Calculated properties

Ti2AlC MAX phase was studied in vdW-DF3-opt2, where its cell volume V equals 110.1 Å³ and its number of formula units Z equals 2.